Within DFT (r2SCAN), TiAl3 (R-3m) is found to have a cell volume (hexagonal axes, 12 atoms) of 196.7 Å³. Within AM05, TiS (P-6m2) is found to have a cell volume (2 atoms) of 28.78 Å³. tetragonal Ta<sub>2</sub>MoW<sub>5</sub> (P-4m2) was studied in revTPSS, where its cell volume (8 atoms) equals 129.2 Å³. Within hybrid DFT (HSE06), cubic AuCu<sub>4</sub>Sb (F-43m) is found to have a cell volume of 353.6 Å³ and a number of atoms in the cell of 24.